- monoclinic Co₂Pt₃Ni₂ (No. 8): DFT-PBEsol unit cell volume 176.7 Å³, number of formula units Z 2
- tetragonal Cu₂HgSiS₄ (No. 121): PBEsol+D3 unit cell volume 298.3 Å³, number of atoms in the cell 16
- Pd3P2S8 (P-3m1): optB88-vdW unit cell volume (13 atoms) 304.5 Å³
- tetragonal Ca₅AgAu₂ (No. 140): DFT-r2SCAN unit cell volume 914.2 Å³, number of formula units Z 4, volume per atom 28.57 Å³
- Cs2AgTlCl4F2 (I4/mmm): SevenNet-l3i5+D3(BJ) (machine-learned potential) unit cell volume 531.8 Å³, number of formula units Z 2, volume per atom 26.59 Å³
- cubic MgFeIr₂ (No. 225): SOGGA unit cell volume 217.6 Å³, number of atoms in the cell 16
- tetragonal GeO₂: MACE-MPA-0+D3(BJ) (machine-learned potential) unit cell volume 57.38 Å³, number of atoms in the cell 6
- K2CaPbCl6 (Fm-3m): DFT-PBEsol unit cell volume 1303 Å³, number of atoms in the cell 40, volume per atom 32.56 Å³
- monoclinic ThPo₂Br₂ (No. 12): DFT-PBEsol unit cell volume 696.9 Å³, number of formula units Z 4, volume per atom 34.85 Å³
- GaAlN2 (P3m1): DFT (LDA) unit cell volume 128.3 Å³, number of atoms in the cell 12, volume per atom 10.69 Å³
- rhombohedral RuWN₂ (No. 166): DFT-PBEsol unit cell volume (hexagonal axes, 12 atoms) 116.8 Å³
- cubic Ru₂FeV (No. 225): DFT-PBEsol unit cell volume (Z = 4) 206.3 Å³
- tetragonal Bi₂WBr₂ (No. 139): DFT-PBE unit cell volume (20 atoms) 779.4 Å³
- tetragonal HfSnO₄ (No. 141): PET-OMat-S (machine-learned potential) unit cell volume 317.7 Å³, number of atoms in the cell 24
- Ba2Si (Pnma): DFT-r2SCAN unit cell volume (12 atoms) 463.6 Å³
- cubic TiIrZn₂ (No. 216): PET-MAD-S 1.6 (machine-learned potential) unit cell volume (16 atoms) 230.2 Å³, volume per atom 14.39 Å³